First-principles data

[HSE] Li7Nb12N24 (lithium niobium nitride) [#2]: volume of the unit cell (43 atoms) = 519.3 Å³
[PET-OMat-S (machine-learned potential)] AgGaSe2 (silver gallium selenide) [#156]: unit cell volume (Z = 1) = 106.0 Å³
[r²SCAN] LiGaH4 (lithium gallium hydride) [#74]: volume of the unit cell (Z = 4) = 247.0 Å³, volume per atom = 10.29 Å³
[GGA-PBEsol] Zr2Ti2BiSb (zirconium titanium bismuth antimonide) [#107]: unit cell volume = 246.9 Å³, number of formula units Z = 2
[GGA-PBE] PtNiSi2 (platinum nickel silicide) [#31]: conventional cell volume = 111.5 Å³, number of atoms in the cell = 8
[PET-MAD-S 1.6 (machine-learned potential)] Zn2SSe [#216]: conventional cell volume = 1352 Å³, number of formula units Z = 16
[GGA-PBE] ZrTa2C3 (zirconium tantalum carbide) [#12]: cell volume V (24 atoms) = 281.4 Å³
[SCAN] TaGaAl2 [I4/mmm]: cell volume V (Z = 2) = 123.6 Å³, volume per atom = 15.45 Å³
[r²SCAN] Mo-Cu compound MoCu3 [#225]: unit cell volume (Z = 4) = 201.2 Å³
[r²SCAN] Lu2AsTe [#194]: unit-cell volume = 200.2 Å³, number of atoms in the cell = 8, volume per atom = 25.03 Å³
[r²SCAN] K2BaMgP2 (potassium barium magnesium phosphide) [#115]: cell volume V (6 atoms) = 195.4 Å³
[r2SCAN+D3(BJ)] Hf2Ta2Se7Te [Pm]: unit cell volume = 291.0 Å³, number of formula units Z = 1, volume per atom = 24.25 Å³